First-principles data

| compound | symmetry | system | theory | result |
|---|---|---|---|---|
| B2 IrAl | - | - | r2SCAN | DOS within ~0.4 eV of EF 0.308 states/eV per atom |
| tetragonal ScCu₂Si₂ | No. 139 | neutral vacant scandium site, supercell of 25 atoms | PBEsol | DOS within ~0.4 eV of EF 0.287 states/eV per atom |
| orthorhombic LaCu₂Au | No. 63 | - | HSE06 | DOS within ~0.4 eV of EF 0.433 states/eV per atom; maximum zone-centre phonon frequency ω_max of the modelled cell 167.1 cm-1; LaAu₃–LaCu₃ mixing energy (P63/mmc endmembers as reference) -44.18 meV/atom |
| Fe8Co2SnSi | I4/mmm | - | r2SCAN+rVV10 | DOS within ~0.4 eV of EF 0.601 states/eV per atom; spin polarization around the Fermi energy -46.14 %; maximum spin magnetic moment on a single atom 2.979 μB |
| trigonal Ni₄CuAu | No. 164 | superlattice period 2 + 2 | OFR2 | DOS within ~0.4 eV of EF 1.166 states/eV per atom; spin polarization around the Fermi energy -62.28 %; maximum spin magnetic moment on a single atom 0.617 μB |
| C15 TiCo₂ | - | iridium-for-cobalt substitution, 1 of 16 replaced | r2SCAN+rVV10 | DOS within ~0.4 eV of EF 1.310 states/eV per atom |
| Nb5S2 | P-1 | neutral S interstitial, 28-atom cell | HSE06 | DOS within ~0.4 eV of EF 0.498 states/eV per atom |
| tetragonal CoAlGe | No. 129 | - | PBEsol | DOS within ~0.4 eV of EF 0.474 states/eV per atom; spin polarization around the Fermi energy 11.86 %; maximum spin magnetic moment on a single atom 0.417 μB |
| V8CrMo3 | C2/m | - | r2SCAN | DOS within ~0.4 eV of EF 1.126 states/eV per atom |
| tetragonal Nb₅Te₄ | No. 87 | boron-for-tellurium substitution, 1 of 12 replaced | r2SCAN+SOC | DOS within ~0.4 eV of EF 0.541 states/eV per atom |
| monoclinic Ga₅Al₇ | No. 12 | - | r2SCAN | DOS within ~0.4 eV of EF 0.366 states/eV per atom |
| tetragonal Ir₂ZnAl | No. 123 | neutral vacant iridium site, supercell of 32 atoms | r2SCAN | DOS within ~0.4 eV of EF 0.317 states/eV per atom |
| AlGa | Amm2 | 3 + 3 superlattice | r2SCAN+D3(BJ) | DOS within ~0.4 eV of EF 0.361 states/eV per atom |
| PdAgTl2Cl6 | Fm-3m | Pb substituting for Tl, 1 in 8 | r2SCAN | DOS within ~0.4 eV of EF 0.261 states/eV per atom |
| antiperovskite Sc3InN | Pm-3m | Pd substituting for In, 14.3% Pd | r2SCAN-L | DOS within ~0.4 eV of EF 0.462 states/eV per atom |
| triclinic Fe₈Ga₂AlZn | No. 2 | - | optB88-vdW | DOS within ~0.4 eV of EF 0.554 states/eV per atom; spin polarization around the Fermi energy -11.06 %; maximum spin magnetic moment on a single atom 2.267 μB |